Calculated properties

r2SCAN run on Y2Pt4Ga3Sn intermetallic (space group P-4m2, No. 115) finished: bulk elastic modulus = 141 GPa
PBEsol run on rocksalt zirconium nitride finished: shear modulus = 161 GPa, E-modulus = 404 GPa [expt.: shear modulus 153 GPa (rock salt, average shear modulus), Young's modulus 510 GPa (fcc)]
TPSS run on Ga3Al2P4As (space group R3m) finished: CBM effective mass = 0.36 m_0
r2SCAN+U run on sodium cobalt tantalum oxide NaCoTaO4 (space group P2_1/c, No. 14) finished: ΔHf = -2.4 eV atom⁻¹